Computed values

TaNb5N6 (#38) | DFT-r2SCAN | cell volume (24 atoms): 260.5 Å³ | volume per atom: 10.85 Å³